{"formula": "YZn₂AlGa", "sg": "F222", "xc": "MACE-MPA-0 (machine-learned potential)", "maximum phonon frequency at Γ (simulation cell) [1/cm]": 274.0, "ΔH_mix relative to YZn₂Ga₂ (I4/mmm) and YZn₂Al₂ (I4/mmm) [meV per atom]": -1.773}
{"formula": "CaAgAl", "sg": "P6̄2m", "xc": "r²SCAN", "average net Bader charge per Ca atom [e]": 1.35, "average net Bader charge per Ag atom [e]": -1.57, "average net Bader charge per Al atom [e]": 0.22}